DFT results

When v_Nb⁰ in NbVO₄ in P-6m2 (relative to the pure elements, supercell of 24 atoms) is calculated with r²SCAN+D3(BJ) (remark: doubtful: it includes the strain energy of another functional's geometry), the defect formation energy is 6.19 eV.
When Al₃NSb₂ in I-4m2 is calculated with PBEsol, the lowest optical phonon at the zone centre (negative if imaginary) is 39.91 cm⁻¹.
We ran r2SCAN on wurtzite BeO in P63mc and found that its electronic permittivity by r2SCAN is 2.95. Experimentally, it has an electronic permittivity of 3 (wurtzite).
When SnSrBa₂S₄ in Imma is calculated with HSE06, the calculated band gap is 2.34 eV.
When WNiSr₂O₆ in C2/m is calculated with r²SCAN+U shifted to the HSE06 gap, the refractive index at long wavelengths is 2.13, the electronic permittivity is 4.52, the refractive index at 589 nm is 2.19, the birefringence at long wavelengths is 0.012, the birefringence at 589 nm is 0.012 and the Abbe number is 24.
When Au₂ScY₂ in P4/mbm is calculated with r2SCAN, the plasma frequency is 2.53 eV, the rms Fermi velocity is 2.42 ×10⁵ m/s, the resistivity times mean free path is 20.7 ×10⁻¹⁶ Ω m², the lowest plasma frequency is 2.20 eV, the highest plasma frequency is 3.08 eV and the resistivity times mean free path along best axis is 15.0 ×10⁻¹⁶ Ω m².
We ran r²SCAN+rVV10 on MnSO₇Se in P-3 and found that its volume is 12.2 Å³/atom.
When HfNbCN in I-4m2 is calculated with MACE-MPA-0 (machine-learned potential), the energy of formation is -1.15 eV/atom.
We ran r2SCAN on IrRh₆Sc in Fm-3m and found that its interband ε2 (0.5 eV) is 196, its interband ε2 (0.75 eV) is 101, its interband ε2 (1 eV) is 69, its interband ε2 (1.25 eV) is 51, its interband ε2 (1.5 eV) is 42 and its interband ε2 (2 eV) is 25.
We ran r²SCAN shifted to the HSE06 gap on RaBPO₅ in P3₂21 and found that its refractive index at long wavelengths is 1.66, its electronic permittivity is 2.74, its refractive index at 589 nm is 1.67, its birefringence at long wavelengths is 0.016, its birefringence at 589 nm is 0.017 and its Abbe number is 85.
When a (100)-oriented surface of ordered NbW₀.₂₅Mo₀.₇₅ in P4/mmm (4 Nb termination above WMo₃) is calculated with r2SCAN, the work function is 3.77 eV.
We ran PBEsol on Zr₄SiN₅ in R-3m (pressure: 6 GPa) and found that its density of states within about 0.2 eV of the Fermi level is 0.333 states/eV per atom.
We ran r2SCAN on Sc8Cu2Ga in C2/m and found that its bulk modulus is 67 GPa.
When BiAlO3 in R-3c is calculated with r2SCAN, the energy above hull is 83 meV/atom, the cohesive energy is 5.11 eV/atom, the density is 8.77 g/cm³ and the formation energy with spin-orbit coupling is -2.132 eV/atom. When BiAlO3 (perovskite, R3c) is measured, the density is 8.201 g/cm³ (from unit-cell volume).
When TlC₃H₂Se in P-1 is calculated with r²SCAN + spin-orbit coupling, the undoped Seebeck coefficient (best conducting, 900 K) is -638 μV/K, the undoped Seebeck coefficient (second, 900 K) is 508 μV/K and the undoped Seebeck coefficient (third, 900 K) is -20 μV/K.
When the cubic CsBr(100)/orthorhombic Sb₂Se₃(100) heterojunction is calculated with r²SCAN+rVV10 with HSE06 band edges, the valence offset (film less substrate) is 0.844 eV and the conduction offset (film less substrate) is 5.07 eV.
When Pb_Bi in Ca₂BiO₆As in Cmc2₁ is calculated with HSE06, the transition level above valence band (+1/0) is 1.00 eV, the transition level below conduction band (+1/0) is 3.53 eV, the transition level above valence band (0/-1) is 1.33 eV and the transition level below conduction band (0/-1) is 3.20 eV.
We ran r2SCAN on CrCo2GaC in P4/mmm and found that its electrons per atom (filled shells, Cr 3d) is 5.2, its band centre from the Fermi level (filled shells, Cr 3d) is -2.61 eV, its electrons per atom (filled shells, Co 3d) is 7.7, its band centre from the Fermi level (filled shells, Co 3d) is -2.38 eV, its electrons per atom (filled shells, Ga 4s) is 1.2 and its band centre from the Fermi level (filled shells, Ga 4s) is -7.75 eV.
When C14H8Cl4K2O5 in C2/c is calculated with r²SCAN+rVV10, the energy above hull is 253 meV/atom, the cohesive energy is 5.03 eV/atom and the density is 1.90 g/cm³.
We ran r²SCAN with HSE06 band edges on Li_Ca in powellite (MoCaO₄) (under the most favorable growth conditions for the defect) and found that its formation energy with Fermi level at valence band top (charge +1) is 1.42 eV, its formation energy with Fermi level at valence band top (charge 0) is 2.34 eV and its formation energy with Fermi level at valence band top (charge -1) is 3.28 eV.
When CaMnZr2N4 in Cmcm is calculated with r2SCAN, the energy of formation is -1.46 eV/atom.
We ran r2SCAN on a neutral Mn vacancy in MnAuSn in F-43m (Mn-rich) and found that its unrelaxed formation energy is 1.32 eV and its change of net moment is -5 μB.
We ran r²SCAN+U on CaMn2HfO6 in R3 and found that its shear modulus is 67.5 GPa, its Young's modulus is 176 GPa, its Poisson ratio is 0.30, its density is 6.07 g/cm³, its hydrostatic bulk modulus is 140 GPa and its universal anisotropy index is 0.32.
When NbRhB3 in Cmcm is calculated with r2SCAN, the absorption of a small sphere in water (400 to 700 nm) is 12 μm²/μm³ and the absorption of a small sphere in water (700 to 1350 nm) is 4.5 μm²/μm³.